monoclinic FeLiKCl₄ in P2₁, No. 4
functional: r2SCAN+U+rVV10
Vzz(K): -1.92 ×10²¹ V/m²
quadrupole asymmetry parameter for potassium: 0.26
K NQCC (absolute value): 2.80 MHz
maximum potassium nuclear quadrupole resonance (NQR) frequency: 1.41 MHz
Vzz(Li): 0.028 ×10²¹ V/m²
quadrupole asymmetry parameter for lithium: 0.18

glassy As₂₉Ge₁₀In₉Se₅₂
functional: DFT (r2SCAN)
remark: a learned potential made the glass
static k value: 12.963

In3Ga3SeS2Te3 in P1
functional: rVV10
lowest optical-branch frequency at the BZ center (negative for an imaginary mode): 42.74 cm^-1

orthorhombic Cr₂F₇ in Imma, No. 74
functional: r2SCAN+U
formation enthalpy: -2.8 eV atom⁻¹

monoclinic Al₂Au₈Cu₃ in C2/m, No. 12
functional: DFT (r2SCAN)
density of states at the Fermi level with spin-orbit coupling: 0.34 per eV per atom

orthorhombic PbSbNO₂ in Ima2, No. 46
functional: DFT-PBEsol
calculated direct gap Eg,dir: 0.654 eV

monoclinic Cu₂BaS₂ in P2₁/c, No. 14
functional: DFT (r2SCAN)
modulus of elasticity in shear: 19 GPa
Young's modulus: 51 GPa

monoclinic PuAcK₂O₆ in P2₁/c, No. 14
functional: DFT (r2SCAN)
unsigned on-site spin magnetic moment (Pu, w/ SOC): 1.10 Bohr magnetons

tetragonal AgTlK₂Cl₅ in P4/mmm, No. 123
functional: r2SCAN+rVV10
Ag–Cl nearest-neighbor distance: 2.42 Å
Tl–Cl nearest-neighbor distance: 2.90 Å
K–Cl nearest-neighbor distance: 3.23 Å

trigonal TiSeS(0001) surface in P-3m1, No. 164
functional: r2SCAN+D4
WF: 5.6 eV

montroydite (HgO) in Pnma
functional: HSE06+BSE
binding energy of the lowest Q = 0 exciton: 0.383 eV

rhombohedral SnSbAs₂ in R3m, No. 160
functional: DFT (LDA)
remark: doubtful: it includes the strain energy of another functional's geometry
formation enthalpy: 0.0 eV atom⁻¹

hexagonal AuK₄RbP₂ in P6₃/mmc, No. 194
functional: r2SCAN with spin–orbit coupling
r2SCAN-calculated gap including spin-orbit effects: 0.89 eV

RbPu2S6 in Immm
functional: r2SCAN+rVV10
unsigned on-site spin magnetic moment (Pu, w/ SOC): 4.19 Bohr magnetons
spin contribution to the total magnetic moment with SOC: 8.68 μB per formula unit

α-Al2O3 in R-3c, Si on Al's site next to Si on Al's site
functional: hybrid DFT (HSE06)
remark: some electrons of Si_Al(-3) may be the host's own
binding energy Eb for EF at the CBM (positive means attraction): 0.88 eV

Co2Si3 in P-3m1
functional: DFT (r2SCAN)
interband contribution to ε2 at 0.5 eV: 20
interband contribution to ε2 at 0.75 eV: 18
interband contribution to ε2 at 1 eV: 18
interband contribution to ε2 at 1.25 eV: 17
interband contribution to ε2 at 1.5 eV: 17
interband contribution to ε2 at 2 eV: 16